Simulation summary

Task: estimate the vdW-DF2 result for Li5Br4F (space group R-3m).
Answer: cell volume (hexagonal axes) 573.5 Å³, number of formula units Z 3 and volume per atom 19.12 Å³

Q: What does HSE06 give for Mg2Y6N (space group Fm-3m)?
A: The cell volume is 968.4 Å³ and the number of atoms in the cell is 36.

Task: estimate the BEEF-vdW result for CaSn3Se4 (space group Pm-3m).
Answer: cell volume 228.4 Å³, number of atoms in the cell 8 and volume per atom 28.55 Å³

Q: What does r2SCAN+rVV10 give for Sn2Ge2SSe3 (space group R3m)?
A: The cell volume (hexagonal axes) is 583.1 Å³ and the number of formula units Z is 3.

Q: What does HSE06 give for ZrTiCu (space group Cmmm)?
A: The cell volume (Z = 4) is 209.6 Å³ and the volume per atom is 17.47 Å³.

Q: What does r2SCAN+rVV10 give for BaAu2BiSb (space group P21/m)?
A: The cell volume (Z = 2) is 272.1 Å³.

Task: estimate the r2SCAN+rVV10 result for Bi2SeS2 (space group R-3m).
Answer: cell volume (hexagonal axes) 407.2 Å³ and number of atoms in the cell 15

Q: What does r2SCAN give for barite (BaSO4)?
A: The cell volume is 348.2 Å³, the number of atoms in the cell is 24 and the volume per atom is 14.51 Å³.

Q: What does PET-OMAD-S (machine-learned potential) give for Hg5Se4Te (space group P3m1)?
A: The cell volume is 599.1 Å³, the number of formula units Z is 2 and the volume per atom is 29.95 Å³.

Task: estimate the r2SCAN result for HfTa2N (space group P4/nmm).
Answer: cell volume 120.9 Å³ and number of atoms in the cell 8

Task: estimate the PET-OMat-S+D3(BJ) (machine-learned potential) result for Ba2NCl (space group R-3m).
Answer: cell volume (hexagonal axes, 12 atoms) 332.7 Å³

Q: What does r2SCAN+U give for CaMnAmTiO6 (space group Pc)?
A: The cell volume is 230.2 Å³ and the number of formula units Z is 2.

Task: estimate the PBE result for Cs2ZrF6 (space group Pn-3m).
Answer: cell volume 679.5 Å³ and number of formula units Z 2

Q: What does PBE give for TiWN2 (space group P3m1)?
A: The cell volume (4 atoms) is 47.82 Å³.

Q: What does HSE06 give for Bi2GeO5 (space group Cmc2_1)?
A: The cell volume is 475.8 Å³ and the number of formula units Z is 4.

Task: estimate the rVV10 result for Zr3TaSe7Te (space group Cm).
Answer: cell volume 622.0 Å³ and number of atoms in the cell 24